Simulation summary

Boltzmann equation in r2SCAN+U predicts that Bi7Mo7O30 (R3) (temperature: 300) has an average frequency-normalised phonon broadening at 300 K from r2SCAN+U Boltzmann transport calculations of 9.40 %.